Formula & Symmetry & Case & Functional & Remark & Result \\
\hline
GeAsS & Pnna & Cl on S's site, in the growth that favours it most & r²SCAN+rVV10 with HSE06 band edges & further charges may be stable & defect formation energy at mid-gap 1.00 eV \\
C14H28N2O12Zn & P-1 & electron carriers & HSE06 + spin-orbit coupling & The electrons are so heavy that they may hop rather than move in bands, which the calculation assumes & 300 K Seebeck coefficient when doped to 1e+18 carriers per cubic centimeter -688 uV/K; 300 K Seebeck coefficient when doped to 1e+19 carriers per cubic centimeter -490 uV/K; 300 K Seebeck coefficient when doped to 1e+20 carriers per cubic centimeter -290 uV/K; 300 K Seebeck coefficient when doped to 1e+21 carriers per cubic centimeter -77 uV/K \\
ordered Ga0.75Al0.25P & P-43m & Ga_Al, at the allowed chemical potentials that minimize its formation energy & r²SCAN with HSE06 band edges & - & charge-state 0 formation energy (EF at the VB maximum) -0.02 eV \\
SiO2(001) (I-42d)/RuSi(100) (P213) interface & - & - & r²SCAN+rVV10 & - & ideal work of separation 2.63 J m⁻²; shortest interatomic distance across the interface 1.70 Å; interfacial dipole energy 3.52 eV \\
largely disordered RhTi on amorphous HfO2 & - & - & r²SCAN & a learned potential made the glass & work function of the separated electrode 3.659 eV; unrelaxed W_sep 3.948 J m⁻² \\
Cr6C3N & C2/m & - & r²SCAN & - & N-site Vzz -0.73 ×10²¹ V/m²; nitrogen electric field gradient (EFG) asymmetry parameter 0.92; N quadrupolar coupling magnitude 0.362 MHz; highest N NQR frequency 0.355 MHz \\
Sr4GeTe5 & I4 & - & r²SCAN+rVV10 and r²SCAN & signs depend on the cell's orientation & piezo constant e14 0.19 C/m2; piezo constant e15 -0.66 C/m2; piezo constant e31 -0.11 C/m2; piezo constant e33 -0.08 C/m2 \\
yttrium copper sulfide (YCu3S3) & P-31m & - & r²SCAN & - & ratio of bulk to shear moduli (K/G) 2.26; longitudinal acoustic velocity 5.19 km s⁻¹; transverse speed of sound 2.74 km s⁻¹; average sound velocity 3.06 km s⁻¹; Debye characteristic temperature 352 K; κL,min 0.88 W/mK \\
orthorhombic magnesium metasilicate perovskite & - & v_Mg & r²SCAN with HSE06 band edges & further charges may be stable & (+3/+2) thermodynamic transition level above the valence band edge 0.47 eV; (+3/+2) thermodynamic transition level below the conduction band edge 7.47 eV; (-1/-2) thermodynamic transition level above the valence band edge 2.14 eV; (-1/-2) thermodynamic transition level below the conduction band edge 5.80 eV \\
Ba2Zn2As2O & C2/m & - & r²SCAN & without LO-TO splitting & ω_max(Γ) 390 cm-1 \\
Sb2AsS2 & C2/m & O_S, Wyckoff position 4i (0.4, 0, 0.07), at the chemical potential limit that most favours the defect & r²SCAN+rVV10 with HSE06 band edges & further charges may be stable & charge-state 0 formation energy (EF at the VB maximum) 0.48 eV \\
RbLa(CO3)2 & C2/c & - & r²SCAN shifted to the HSE06 gap & - & static index of refraction (electronic only) 1.64; electronic part of the relative permittivity (εel) 2.69; refractive index at a wavelength of 589 nm 1.66; double refraction at long wavelengths 0.116; Δn at 589 nm 0.121; Abbe number Vd 56 \\
C10H12CuN4O6S2 & P-1 & - & r²SCAN+rVV10 & - & number of electrons in occupied 2p states per N atom 3.9; occupied N 2p band centre relative to the VBM -5.93 eV; number of electrons in occupied 1s states per H atom 0.5; occupied H 1s band centre relative to the VBM -7.27 eV; number of electrons in occupied 3p states per S atom 3.8; occupied S 3p band centre relative to the VBM -4.25 eV \\
15R-carborundum & - & Si_C, on the 3a site, fractional coordinates 0, 0, 0.05 & r²SCAN with HSE06 band edges & - & number of unpaired electrons in the +1 charge state 1; number of unpaired electrons in the 0 charge state 0.00 \\
plumboselite (Pb3O2(SeO3)) & Cmc21 & electron carriers & r²SCAN + spin-orbit coupling & - & largest ratio of power factor to scattering time at 300 K 8.3 ×10¹⁰ W/(m K² s); largest ratio of power factor to scattering time at 600 K 21 ×10¹⁰ W/(m K² s); largest ratio of power factor to scattering time at 900 K 30 ×10¹⁰ W/(m K² s) \\
MgZn3O4 & P3m1 & temperature: 300, grain: 20 & Boltzmann equation in PET-MAD, on a structure that the potential relaxed and DFT didn't & - & average lattice thermal conductivity at 300 K from the Boltzmann transport equation with a machine-learned potential 36.27 W/mK; highest principal lattice thermal conductivity at 300 K from the Peierls–Boltzmann equation with a machine-learned force field 40.53 W/mK; phonon thermal conductivity κph in the direction where it is lowest, from the Boltzmann equation with an ML potential at 300 K 27.76 W/mK; ratio of maximum to minimum directional lattice thermal conductivity at 300 K from the Boltzmann transport equation with a machine learning interatomic potential 1.46; average isotopically pure lattice thermal conductivity at 300 K (BTE, machine-learning potential) 39.60 W/mK; phonon ⟨Γ/ω⟩ at 300 K (MLIP, BTE) 0.78 % \\
BaSrRhZn & R3m & - & r²SCAN+rVV10 & - & Ba-site Vzz -6.53 ×10²¹ V/m²; barium electric field gradient (EFG) asymmetry parameter 0.00; Ba quadrupolar coupling magnitude 37.2 MHz; highest Ba NQR frequency 18.6 MHz; Sr-site Vzz -1.30 ×10²¹ V/m²; strontium electric field gradient (EFG) asymmetry parameter 0.00 \\
VPd2Pt intermetallic & P4/mmm & - & revTPSS & - & DOS near EF (about ±0.2 eV) 0.940 states/eV per atom; average band velocity magnitude at EF 2.549 10⁵ m/s; spin polarisation near the Fermi level 79.24 %; maximum local spin moment 1.316 μ_B \\
dimagnesium tricarbide & Pnnm & Ni_Mg, 12.5% Ni doping & WC & doubtful: the moment doesn't fit the electron count, so bands are partly filled on this k-mesh & cell spin magnetic moment 1.839 μ_B; maximum local spin moment 1.057 μ_B \\
thallium mercury tin telluride (Tl2HgSnTe4) & I-42m & (1 0 0) surface, 16.8 Å thin film & r²SCAN+rVV10 & doubtful: it includes the strain energy of another functional's geometry & surface formation energy 0.30 J m⁻² \\
magnesium manganese tin oxide (Mg2MnSnO6) & R3 & - & r²SCAN+U and HSE06 & signs depend on the cell's orientation & piezo constant e11 -0.29 C/m2; piezo constant e14 -0.04 C/m2; piezo constant e15 0.25 C/m2; piezo constant e22 0.09 C/m2; piezo constant e31 -0.32 C/m2; piezo constant e33 0.39 C/m2 \\
Pb5STe4 & R-3m & - & PET-OMat-S (machine-learned potential) & - & average volume per atom 33.6 Å³ per atom \\
Ca2Cu3AgSn4 & P-4m2 & - & r²SCAN & - & intraband plasma frequency 5.64 eV; r.m.s. Fermi speed 8.66 ×10⁵ m/s; electrical resistivity times electron MFP 13.8 ×10⁻¹⁶ Ω m²; lowest plasma frequency ωp 5.24 eV; maximum plasma frequency 5.82 eV; ρλ product along the best axis 12.7 ×10⁻¹⁶ Ω m² \\
NaNbS2 & P63/mmc & - & HSE06 & - & theoretical bandgap energy 1.12 eV \\
C20H11NO2 & C2/c & - & r²SCAN+rVV10 & - & me* 5.30 m₀ \\
Hg2InBi5 intermetallic & Cm & - & r²SCAN+rVV10 & - & theoretical energy gap including spin-orbit interaction 0.00 eV \\
titanium tin sulfide (TiSnS4) & Cm & - & HISS & - & theoretical bandgap energy 1.60 eV \\
Ba3Sc2S6 & I4/mmm & - & r²SCAN + spin-orbit coupling & - & carrier concentration n = p in the undoped material at 900 K 2.3e+16 cm⁻³ \\
BaCa2MgSi2O8 & P-3 & Dy_Ca, at the allowed chemical potentials that minimize its formation energy & r²SCAN with HSE06 band edges & - & defect formation energy at mid-gap -0.45 eV \\
nickel titanium telluride (NiTiTe2) & P3m1 & - & r²SCAN+rVV10 & - & average volume per atom 23.6 Å³ per atom \\
cubic dysprosium sesquioxide & - & Pm_Dy, 24d (0.28, 0, 0.25), at the defect's most favourable chemical potentials & r²SCAN with HSE06 band edges & - & defect formation energy at mid-gap 0.01 eV \\
BaB2SnO6 & R-3 & - & DSH & - & theoretical bandgap energy 7.83 eV \\